Y$_{2}$Sn$_{3}$Si (C222$_{1}$) by HSE06 (remark: doubtful: the cell and its end members may not have kept one structure) -> enthalpy of mixing ΔH$_{mix}$ from the I41/amd end members YSi$_{2}$ and YSn$_{2}$ 60.62 meV atom⁻¹